First-principles data

At the DFT-r2SCAN level, TaNi5 (F-43m) shows an energy above the convex hull of 20 meV/atom, an atomization energy per atom of 5.41 eV atom⁻¹, a density of states at the Fermi level of 0.68 per eV per atom, a band value of the electronic specific heat coefficient of 9.66 mJ/(mol K²), a ρ_calc of 11.37 g/cm3 and an E_form (SOC) of -0.208 eV atom⁻¹.
At the DFT-r2SCAN level, monoclinic YCu3P2 (C2/m) shows an energy above the convex hull of 59 meV/atom, an atomization energy per atom of 4.41 eV atom⁻¹, a density of states at the Fermi level of 0.12 per eV per atom, a band value of the electronic specific heat coefficient of 1.74 mJ/(mol K²) and a ρ_calc of 6.05 g/cm3.
At the r²SCAN+rVV10 level, Zr2S2IBr (Pmm2) shows an energy above the convex hull of 2 meV/atom, an atomization energy per atom of 5.16 eV atom⁻¹, a density of states at the Fermi level of 0.36 per eV per atom, a band value of the electronic specific heat coefficient of 5.04 mJ/(mol K²), a ρ_calc of 4.82 g/cm3 and an E_form (SOC) of -1.649 eV atom⁻¹.
According to r²SCAN+rVV10, monoclinic Gd4BCl5 (C2/m) has an energy above the convex hull of 0.0 meV/atom, an atomization energy per atom of 4.97 eV atom⁻¹, a density of states at the Fermi level of 0.06 per eV per atom, a band value of the electronic specific heat coefficient of 1.5 mJ/(mol K²) and a ρ_calc of 5.44 g/cm3.
According to DFT-r2SCAN, monoclinic Mn4Pd5Pt (C2/m) has an energy above the convex hull of 13 meV/atom, an atomization energy per atom of 4.43 eV atom⁻¹, a density of states at the Fermi level of 0.34 per eV per atom, a band value of the electronic specific heat coefficient of 8.0 mJ/(mol K²), a ρ_calc of 10.61 g/cm3 and an E_form (SOC) of -0.517 eV atom⁻¹.
According to DFT-r2SCAN, monoclinic Sc4SnAsSe2 (P2/m) has an energy above the convex hull of 52 meV/atom, an atomization energy per atom of 4.89 eV atom⁻¹, a density of states at the Fermi level of 0.30 per eV per atom, a band value of the electronic specific heat coefficient of 5.60 mJ/(mol K²), a ρ_calc of 5.06 g/cm3 and an E_form (SOC) of -1.477 eV atom⁻¹.
At the DFT-r2SCAN level, orthorhombic CaEuAu2Ge2 (Imm2) shows an energy above the convex hull of 7 meV/atom, an atomization energy per atom of 3.94 eV atom⁻¹, a density of states at the Fermi level of 0.35 per eV per atom, a band value of the electronic specific heat coefficient of 5.04 mJ/(mol K²), a ρ_calc of 9.34 g/cm3 and an E_form (SOC) of -0.809 eV atom⁻¹.
At the DFT-r2SCAN level, SrCuMnSe3 (Cmcm) shows an energy above the convex hull of 63 meV/atom, an atomization energy per atom of 3.87 eV atom⁻¹, a density of states at the Fermi level of 0.45 per eV per atom, a band value of the electronic specific heat coefficient of 6.42 mJ/(mol K²) and a ρ_calc of 5.61 g/cm3.
According to DFT-r2SCAN, monoclinic Er2Fe12P7 (Pm) has an energy above the convex hull of 27 meV/atom, a density of states at the Fermi level of 0.48 per eV per atom, a band value of the electronic specific heat coefficient of 23.5 mJ/(mol K²), a ρ_calc of 7.63 g/cm3 and a net magnetic moment excluding 4f moments of 3.83 μB per formula unit.
According to DFT-r2SCAN, orthorhombic PdCu6Au5 (Immm) has an energy above the convex hull of 0.0 meV/atom, an atomization energy per atom of 3.80 eV atom⁻¹, a density of states at the Fermi level of 0.24 per eV per atom, a band value of the electronic specific heat coefficient of 6.8 mJ/(mol K²), a ρ_calc of 14.26 g/cm3 and an E_form (SOC) of -0.101 eV atom⁻¹.
According to DFT-r2SCAN, rhombohedral La2P3 (R-3m) has an energy above the convex hull of 143 meV/atom, an atomization energy per atom of 4.95 eV atom⁻¹, a density of states at the Fermi level of 0.24 per eV per atom, a band value of the electronic specific heat coefficient of 2.85 mJ/(mol K²) and a ρ_calc of 5.23 g/cm3.
According to DFT-r2SCAN, monoclinic NiP4 (C2/c) has an energy above the convex hull of 70 meV/atom, an atomization energy per atom of 3.84 eV atom⁻¹, a density of states at the Fermi level of 0.46 per eV per atom, a band value of the electronic specific heat coefficient of 5.35 mJ/(mol K²) and a ρ_calc of 3.94 g/cm3.